formula & symmetry & method & formation energy [eV per atom] & experimental value \\
\hline
AlB2-type titanium diboride & P6/mmm, No. 191 & optB88-vdW & -1.06 & formation enthalpy -324.1 kJ/mol (hexagonal) \\